First-principles data

Q: What does r2SCAN give for TlSc₂IO₈ in Cmmm, orthorhombic?
A: The distance to the convex hull is 0.0 meV per atom, the cohesive energy is 4.73 eV per atom, the density ρ is 6.13 g cm⁻³ and the formation energy E_f calculated with spin–orbit coupling (SOC) is -1.868 eV per atom.

Task: estimate the r2SCAN result for RhPS in P2₁3, cubic.
Answer: shear modulus G 116 GPa, modulus of elasticity 284 GPa, Poisson coefficient 0.23, density ρ 6.07 g cm⁻³, modulus of hydrostatic compression 173 GPa and Ranganathan–Ostoja-Starzewski anisotropy index 0.35
In the lab, RhPS (pyrite type) shows a density of 6.14 g/cm³ (298 K, X-ray density).

Q: What does r2SCAN give for Rb₄Mo₅O₁₅(SeO₃)₂·2H₂O in C2, monoclinic?
A: The ΔEf is -1.8 eV per atom.

Task: estimate the r2SCAN result for Zr₃AgO in Cmcm, orthorhombic.
Answer: mean atoms-in-molecules (AIM) charge on Zr 1.11 e, mean atoms-in-molecules (AIM) charge on Ag -1.80 e and mean atoms-in-molecules (AIM) charge on O -1.52 e

Task: estimate the a dielectric-dependent hybrid+SOC result for CaHfO₃/Ba₀.₅Ca₀.₅Sn₀.₇₅Ti₀.₂₅O₃, coherently strained to (001)-oriented SrTiO₃.
Answer: valence band lineup (CaHfO₃ measured from Ba₀.₅Ca₀.₅Sn₀.₇₅Ti₀.₂₅O₃) 0.216 eV, calculated band gap Eg of CaHfO₃ 6.71 eV and calculated band gap Eg of Ba₀.₅Ca₀.₅Sn₀.₇₅Ti₀.₂₅O₃ 5.26 eV

Task: estimate the r2SCAN+rVV10 result for K₂SrMgBr₆ in P2₁/c, monoclinic.
Answer: EFG tensor eigenvalue Vzz for K -0.84 ×10²¹ V/m², ηQ(K) 0.40, unsigned quadrupole coupling constant (QCC) of K 1.22 MHz, K NQR frequency ν_NQR (highest line) 0.625 MHz, EFG tensor eigenvalue Vzz for Sr 0.73 ×10²¹ V/m² and ηQ(Sr) 0.38

Task: estimate the r2SCAN result for Hf₆AuBi₂ in P-62m, hexagonal (remark: metallic, and in good metals electrons carry most of the heat).
Answer: Pugh ratio (K/G) 2.23, longitudinal wave speed cL 3.74 km s⁻¹, transverse wave speed cT 1.98 km s⁻¹, average sound speed v_avg 2.21 km s⁻¹, Debye temp. 234 K and minimum lattice thermal conductivity 0.54 W/mK

Task: estimate the r2SCAN result for Hf₃Ta₂CuSn₃ in P6₃/mcm, hexagonal.
Answer: density ρ 12.61 g cm⁻³, decomposition energy (negative if stable) -9 meV per atom, cohesive energy 5.71 eV per atom and DOS at the Fermi level 0.60 per eV per atom

Q: What does r2SCAN give for Ta₆MoIr in I4/mmm, tetragonal?
A: The plasma frequency is 5.73 eV, the RMS Fermi velocity is 6.80 ×10⁵ m/s, the bulk resistivity × electron mean free path is 10.9 ×10⁻¹⁶ Ω m², the min. plasma freq. is 4.39 eV, the largest principal value of ωp is 6.29 eV and the product of bulk resistivity and mean free path (ρ0λ) along the optimal axis is 9.02 ×10⁻¹⁶ Ω m².

Q: What does r2SCAN give for Sc2PdZn in P4/mmm?
A: The density of states at the Fermi energy is 0.61 per eV per atom.

Task: estimate the r2SCAN result for Pd₂Cu₂P in Ccc2, orthorhombic.
Answer: unscreened free-carrier plasma energy ħω_p 3.30 eV, lowest principal unscreened plasma frequency 2.31 eV, lowest plasmon frequency 16.83 eV, solar absorptivity of the opaque material 48 %, daylight transmission at 10 nm thickness 25 % and hyperbolic spectral bandwidth Δ(ħω) 0.00 eV

Task: estimate the r2SCAN+rVV10 result for KNaPaCl6 in P-31c.
Answer: unsigned quadrupole coupling constant (QCC) of Na 0.228 MHz, Na NQR frequency ν_NQR (highest line) 0.114 MHz, EFG tensor eigenvalue Vzz for Cl 3.03 ×10²¹ V/m², ηQ(Cl) 0.64, unsigned quadrupole coupling constant (QCC) of Cl 5.99 MHz and Cl NQR frequency ν_NQR (highest line) 3.19 MHz